{"compound": "BaBS3", "space_group": "P21/c", "system": "(10-2) surface", "method": "r2SCAN", "surface energy γ [J m-2]": 0.27}
{"compound": "monoclinic Te₅S", "space_group": "C2", "system": "(111̄) facet", "method": "r2SCAN", "surface energy γ [J m-2]": 0.14}
{"compound": "orthorhombic Zn₂CoMn", "space_group": "Immm", "system": "(011) facet", "method": "r2SCAN", "surface energy γ [J m-2]": 1.86}
{"compound": "CuIn2S3I", "space_group": "Cm", "system": "(010) surface", "method": "r2SCAN", "surface energy γ [J m-2]": 0.48}
{"compound": "orthorhombic TaSc₂C₃", "space_group": "Immm", "system": "(010) facet", "method": "r2SCAN", "surface energy γ [J m-2]": 1.55}
{"compound": "tetragonal BiAgOSe", "space_group": "P4/nmm", "system": "(101) facet, 3.7 Å film", "method": "MACE-MPA-0 (machine-learned potential)", "surface energy γ [J m-2]": 0.34}
{"compound": "Bi24V2O41", "space_group": "P222", "system": "(111) surface", "method": "r2SCAN", "surface energy γ [J m-2]": 0.53}
{"compound": "SmPd2Ge2", "space_group": "I4/mmm", "system": "(101) surface, ending in half a plane of Sm over Pd", "method": "r2SCAN", "surface energy γ [J m-2]": 1.35}
{"compound": "CeMgPd", "space_group": "P-62m", "system": "(10-11) surface", "method": "r2SCAN", "surface energy γ [J m-2]": 1.08}
{"compound": "tetragonal NiNb₄Si", "space_group": "P4/mcc", "system": "(001) facet, a half layer of NiSi termination above 4 Nb", "method": "r2SCAN", "surface energy γ [J m-2]": 2.67}
{"compound": "BeAl2SnN4", "space_group": "Cm", "system": "(010) surface", "method": "r2SCAN", "surface energy γ [J m-2]": 2.45}
{"compound": "tetragonal bismuth copper oxytelluride", "space_group": "P4/nmm", "system": "(101) facet, Te termination above CuO", "method": "r2SCAN", "surface energy γ [J m-2]": 0.46}
{"compound": "monoclinic Mn₅O₈", "space_group": "C2/m", "system": "(110) facet", "method": "r2SCAN", "surface energy γ [J m-2]": 1.10}
{"compound": "ZrPdAg", "space_group": "P63/mmc", "system": "(11-20) surface, 7.1 Å film", "method": "HSE06", "remark": "doubtful: it includes the strain energy of another functional's geometry", "surface energy γ [J m-2]": 1.43}
{"compound": "marcasite ruthenium diphosphide", "system": "(010) facet", "method": "r2SCAN", "surface energy γ [J m-2]": 1.72}
{"compound": "HgCdTe2", "space_group": "Pna21", "system": "(210) surface", "method": "r2SCAN+rVV10", "surface energy γ [J m-2]": 0.27}
{"compound": "trigonal Yb₂O₂CN₂", "space_group": "P3̄m1", "system": "(101̄0) facet, a half layer of CN₂ termination above YbO", "method": "r2SCAN", "surface energy γ [J m-2]": 1.16}
{"compound": "D022 Ni₃V", "space_group": "I4/mmm", "system": "(112) facet, Ni3V termination above Ni3V", "method": "r2SCAN", "surface energy γ [J m-2]": 2.55}
{"compound": "trigonal WAlLaO₆", "space_group": "P3̄1c", "system": "(101̄2) facet", "method": "r2SCAN", "surface energy γ [J m-2]": 0.99}
{"compound": "RhZn2Ga", "space_group": "P63/mmc", "system": "(0001) surface, 11.9 Å film", "method": "optB88-vdW", "remark": "doubtful: it includes the strain energy of another functional's geometry", "surface energy γ [J m-2]": 1.18}
{"compound": "hexagonal Pb₃Li₂Na", "space_group": "P6/mmm", "system": "(213̄1) facet", "method": "r2SCAN", "remark": "perhaps lowered by a distortion", "surface energy γ [J m-2]": 0.36}
{"compound": "tetragonal ordered Ta₀.₇₅Nb₀.₂₅Re", "space_group": "I4/mmm", "system": "(114) facet", "method": "r2SCAN", "surface energy γ [J m-2]": 3.38}
{"compound": "LuInO3", "space_group": "R-3", "system": "(10-14) surface", "method": "r2SCAN", "surface energy γ [J m-2]": 1.50}
{"compound": "ScPtGe", "space_group": "Pnma", "system": "(210) surface", "method": "r2SCAN+rVV10", "surface energy γ [J m-2]": 1.74}
{"compound": "UO2(SO4)", "space_group": "C2/m", "system": "(001) surface", "method": "r2SCAN+rVV10", "surface energy γ [J m-2]": 0.13}
{"compound": "tetragonal La₂GeTe₄", "space_group": "I4̄2d", "system": "(001) facet", "method": "r2SCAN+rVV10", "remark": "perhaps lowered by a distortion", "surface energy γ [J m-2]": 0.47}
{"compound": "monoclinic WLa₂N₃", "space_group": "C2/m", "system": "(100) facet", "method": "r2SCAN", "surface energy γ [J m-2]": 0.94}
{"compound": "orthorhombic Au₃Sc", "space_group": "Pmmn", "system": "(001) facet, 10.0 Å film", "method": "r2SCAN", "surface energy γ [J m-2]": 1.08}
{"compound": "monoclinic BeGe₂₀Si₁₀N₄₀", "space_group": "Pm", "system": "(100) facet", "method": "r2SCAN", "surface energy γ [J m-2]": 1.87}
{"compound": "hexagonal Al₃Zr₅N", "space_group": "P6₃/mcm", "system": "(213̄0) facet", "method": "r2SCAN", "surface energy γ [J m-2]": 1.92}
{"compound": "Nb4As3N", "space_group": "P63/mmc", "system": "(10-10) surface", "method": "r2SCAN", "surface energy γ [J m-2]": 1.84}
{"compound": "rhombohedral ordered Hg₀.₅Zn₀.₅S", "space_group": "R3m", "system": "(112̄0) facet", "method": "r2SCAN+rVV10", "surface energy γ [J m-2]": 0.43}